Simulation summary

triclinic C₇H₆Cl₂N₂S (P1̄) | r2SCAN+rVV10 | 3p-projected electron count per S site in the occupied bands 4.5 | centre of gravity of the occupied S 3p states with respect to the top of the valence band -1.14 eV | 3p-projected electron count per Cl site in the occupied bands 5.0 | centre of gravity of the occupied Cl 3p states with respect to the top of the valence band -3.61 eV
tetragonal Cs₃VOF₅ (I4mm) | r2SCAN+U shifted to the HSE06 gap | no(589 nm) 1.54 | real part of the refractive index for E ∥ c at 589 nm 1.66
PtS2Cl6 (P-1), at 1 GPa | HSE06+D3(BJ) (remark: doubtful) | hole effective mass mh* harmonically averaged over directions 2.397 m0
orthorhombic Sc₃Cu₄Sn₂Si₂ (Immm) | r2SCAN | Fermi-level DOS projected onto Sc 3d orbitals (per eV per Sc atom) 0.34 | Fermi-level DOS projected onto Cu 3d orbitals (per eV per Cu atom) 0.069 | Fermi-level DOS projected onto Sn 5s orbitals (per eV per Sn atom) 0.004 | Fermi-level DOS projected onto Sn 5p orbitals (per eV per Sn atom) 0.090 | Fermi-level DOS projected onto Si 3p orbitals (per eV per Si atom) 0.22
rhombohedral Mg₃MoO₆ (R3), conduction electrons | HSE06 + SOC | Seebeck coefficient S at T = 300 K and doping concentration 1e+18 cm⁻³ -726 μV K⁻¹ | Seebeck coefficient S at T = 300 K and doping concentration 1e+19 cm⁻³ -528 μV K⁻¹ | Seebeck coefficient S at T = 300 K and doping concentration 1e+20 cm⁻³ -331 μV K⁻¹ | Seebeck coefficient S at T = 300 K and doping concentration 1e+21 cm⁻³ -152 μV K⁻¹
hexagonal NiCu₃ (P6̄m2), (112̄0)-oriented surface, 3.7 Å film | LDA (remark: doubtful: it includes the strain energy of another functional's geometry) | surface energy per unit area 2.78 J/m2
rutile-type RuO₂(100) on top of cubic ScNiSb(110) | r2SCAN+rVV10 | minimum interfacial distance 1.86 Å | interface dipole 1.78 eV
cubic zinc aluminum selenide (ZnAl₂Se₄) (Fd3̄m) | r2SCAN | 3d-projected electron count per Zn site in the occupied bands 10 | centre of gravity of the occupied Zn 3d states with respect to the top of the valence band -6.52 eV | 3p-projected electron count per Al site in the occupied bands 1.7 | 4p-projected electron count per Se site in the occupied bands 4.7 | centre of gravity of the occupied Se 4p states with respect to the top of the valence band -2.41 eV